As$_{2}$Cu$_{3}$O$_{8}$ in P-1 by DFT-r2SCAN (remark: not the ground state) => unit-cell volume (13 atoms) 153.9 Å³
BGaInSb$_{3}$ in Imm2 by DFT (LDA) => conventional cell volume (12 atoms) 308.3 Å³
HfTl in P-3m1 by DFT-r2SCAN => cell volume V (Z = 3) 149.6 Å³
Ca$_{6}$HfO$_{8}$ in Fm-3m by r²SCAN+rVV10 => volume of the conventional unit cell 856.8 Å³, number of formula units Z 4, volume per atom 14.28 Å³
MgCrV(PO4)2F2 in P-1 by r²SCAN+U => volume of the conventional unit cell (15 atoms) 174.0 Å³
Ag by DFT-PBEsol => unit cell volume 66.48 Å³, number of atoms in the cell 4
Ca2Cu5Al2 in P4/mmm by DFT-r2SCAN => cell volume V (Z = 1) 155.2 Å³
Si$_{7}$Sn$_{3}$ in I-4m2 by DFT-HSE06 => volume of the conventional unit cell 478.9 Å³, number of formula units Z 2
TiSe2 in P42/nmc by PET-OMAD-S (machine-learned potential) => conventional cell volume (Z = 2) 123.3 Å³
Fe5Pt3PdNi in P4mm by DFT-r2SCAN => unit-cell volume (Z = 1) 133.7 Å³
cubic KO$_{3}$Ta by DFT-PBEsol => unit cell volume 63.52 Å³, number of atoms in the cell 5
ErPtBi in F-43m by MACE-MPA-0 (machine-learned potential) => conventional cell volume (12 atoms) 298.4 Å³, volume per atom 24.87 Å³
Cu$_{4}$IrTi in F-43m by DFT-PBEsol => volume of the conventional unit cell (24 atoms) 294.9 Å³, volume per atom 12.29 Å³
Gd$_{3}$Ge$_{13}$Ru$_{4}$ in Pm-3n by DFT-r2SCAN => unit cell volume (Z = 2) 734.0 Å³
S$_{3}$SeSnTi in P3m1 by PET-OMat-S+D3(BJ) (machine-learned potential) => cell volume 127.1 Å³, number of formula units Z 1
Ba2BiTaO6 in C2/m by BEEF-vdW => volume of the unit cell 325.8 Å³, number of formula units Z 2
Fe$_{6}$GeNi$_{3}$Si$_{2}$ in Imm2 by DFT-PBEsol => unit cell volume 263.4 Å³, number of formula units Z 2, volume per atom 10.97 Å³
Ga$_{5}$O$_{4}$Ru in C2/m by DFT-r2SCAN => conventional cell volume 1910 Å³, number of formula units Z 16
Cd$_{6}$S$_{2}$Se$_{3}$Te in Cm by Stillinger-Weber (force field) => volume of the unit cell (24 atoms) 664.0 Å³
Hg$_{3}$Se$_{4}$Te$_{2}$Zn$_{3}$ in Cm by DFT-HSE06 => unit cell volume (Z = 2) 676.6 Å³, volume per atom 28.19 Å³
Ni4MnGe3 in Im-3m by r²SCAN+rVV10 (remark: not the ground state) => cell volume (Z = 2) 193.4 Å³
Cl$_{2}$OTe in Pca2$_{1}$ by SevenNet-0+D3(BJ) (machine-learned potential) => volume of the unit cell 361.5 Å³, number of atoms in the cell 16
Al$_{2}$BGaN$_{4}$ in Imm2 by DFT-PBEsol => unit cell volume 156.8 Å³, number of formula units Z 2, volume per atom 9.803 Å³
Al$_{6}$NbTa$_{2}$ in C222 by DFT-PBEsol => cell volume V 297.4 Å³, number of atoms in the cell 18